According to r2SCAN, C3Si2V (P3m1) (remark: another spin order may be lower) has a net magnetic moment of 0.97 μB/formula unit.
According to HSE06, CaF6Mn (C2/m) (remark: other calculations of this phase find no net moment) has a total spin moment per formula unit of 3.00 μB.
According to r2SCAN, Ga3U2Zn (P63/mmc) has a total magnetic moment of 0.00 μB/formula unit.
According to r2SCAN, EuHfO3 (I4/mcm) has a magnetic moment per formula unit of 7.0 μB.
At the r2SCAN+U level, BaCuO2 (P42/mmc) shows a magnetic moment of 0.00 μB per formula unit.
According to r2SCAN+rVV10, Cl6CuRa2 (P21/c) has a net magnetic moment of 1.00 μB/formula unit.
At the r2SCAN level, LaSbO4 (C2/c) shows a total spin moment of 0.00 μB/formula unit.
According to r2SCAN+rVV10, NaP4Si3Sn (C2/m) has a net moment per formula unit of 0.00 μB.
According to r2SCAN, Fe3N8Sr8 (C2/m) (remark: the magnetic order is undecided) has a magnetic moment per formula unit of 0.00 μB.
At the PBEsol level, Au4GaMn (Cmmm) (remark: another spin order may be lower) shows a magnetic moment of 3.88 μB per formula unit.
According to r2SCAN+rVV10, BiMnO4 (I41/amd) (remark: other calculations of this phase find no net moment) has a total magnetic moment of 2.00 μB per formula unit.
According to r2SCAN+rVV10, BiNbSe4 (P2/c) has a total magnetic moment of 0.00 μB per formula unit.